brookite titanium dioxide (space group Pbca) by GGA-PBE → cell volume 264.1 Å³, number of formula units Z 8
Ag2SrO2 (space group C2/c) by r2SCAN meta-GGA (remark: doubtful) → conventional cell volume (Z = 4) 333.6 Å³, volume per atom 16.68 Å³
trigonal Si3H4 (space group P3) by r2SCAN meta-GGA → unit cell volume 100.1 Å³, number of formula units Z 1
orthorhombic Ru2LaNaO6 (space group Imm2) by MACE-MPA-0 (machine-learned potential) → unit cell volume (Z = 2) 240.8 Å³, volume per atom 12.04 Å³
monoclinic Ti2PdRuGe4 (space group Pm) by SevenNet-0 (machine-learned potential) → conventional cell volume (Z = 1) 129.7 Å³
RhAl3 (space group P63/mmc) by OFR2 → unit cell volume (Z = 2) 120.6 Å³
trigonal Ga2SrSi2 (space group P-3m1) by MS-B86bl → volume of the conventional unit cell (Z = 1) 114.4 Å³, volume per atom 22.87 Å³
L10 ZnPt by PET-OMat-S (machine-learned potential) → volume of the conventional unit cell 29.24 Å³, number of formula units Z 1
tetragonal GeSi3 (space group P-4m2) by GGA-PBEsol → volume of the unit cell 82.45 Å³, number of atoms in the cell 4, volume per atom 20.61 Å³
monoclinic HgCd5S3Te3 (space group Pm) by PET-OMAD-S+D3(BJ) (machine-learned potential) → unit cell volume (Z = 1) 338.1 Å³
tetragonal AlAuW2 (space group I4/mmm) by DFT-LDA → conventional cell volume (8 atoms) 122.3 Å³
MgZn3O4 (space group Cm) by GGA-PBEsol → unit cell volume 188.8 Å³, number of formula units Z 2
rhombohedral InGaPSb (space group R3m) by GGA-PBEsol → unit-cell volume (hexagonal axes) 322.9 Å³, number of formula units Z 3, volume per atom 26.91 Å³
tetragonal Hg2BaAs2 (space group I4/mmm) by r2SCAN meta-GGA → cell volume V 263.8 Å³, number of formula units Z 2
tetragonal Cs4FrHBr4 (space group I4/m) by GGA-PBEsol → cell volume V 890.6 Å³, number of atoms in the cell 20
monoclinic CuSbBr4 (space group P2/m) by DFT-LDA → unit cell volume 157.4 Å³, number of atoms in the cell 6, volume per atom 26.23 Å³
tetragonal GaAl2N3 (space group I4/mmm) by GGA-PBEsol → unit cell volume (Z = 2) 104.3 Å³, volume per atom 8.690 Å³
monoclinic Sn2Pb3S5 (space group C2/m) by GGA-PBEsol → unit-cell volume (20 atoms) 497.4 Å³
Sr(SH)I (space group Pnma) by HSE06+D3 → volume of the conventional unit cell (Z = 4) 397.1 Å³
triclinic NbCu3O4 (space group P-1) by r2SCAN meta-GGA → conventional cell volume (32 atoms) 420.8 Å³, volume per atom 13.15 Å³
monoclinic Sc2S2O6ClF (space group Pm) by SevenNet-l3i5+D3(BJ) (machine-learned potential) → unit cell volume 190.2 Å³, number of atoms in the cell 12
Cs4CdP2 (space group C2/m) by r2SCAN+rVV10 → unit cell volume (Z = 2) 611.2 Å³
tetragonal Ti2SnSrO6 (space group P4/mmm) by GGA-PBEsol → unit cell volume (Z = 1) 118.8 Å³
PbSi3 (space group C2/m) by GGA-PBEsol → unit cell volume (16 atoms) 385.8 Å³, volume per atom 24.11 Å³
cubic YCs3F6 (space group Fm-3m) by r2SCAN meta-GGA → volume of the conventional unit cell (40 atoms) 978.6 Å³, volume per atom 24.46 Å³
tetragonal GaInSe2 (space group P4/mmm) by optB88-vdW → cell volume V 95.30 Å³, number of atoms in the cell 4
triclinic Bi2IBr5 (space group P1) by rVV10 → cell volume V 293.4 Å³, number of atoms in the cell 8
orthorhombic Pd2NiB (space group Pmma) by r2SCAN meta-GGA → unit cell volume 92.48 Å³, number of atoms in the cell 8
orthorhombic Bi2Ac3Te (space group Immm) by r2SCAN+rVV10 → unit-cell volume 473.2 Å³, number of atoms in the cell 12
xenotime YPO4 (space group I41/amd) by HSE06 hybrid DFT → conventional cell volume (24 atoms) 287.0 Å³, volume per atom 11.96 Å³
orthorhombic CdSmCsSe3 (space group Cmcm) by RPBE → cell volume 867.4 Å³, number of atoms in the cell 24
tetragonal Pd7V (space group I4/mmm) by GFN1-xTB (tight binding) → volume of the unit cell 237.8 Å³, number of atoms in the cell 16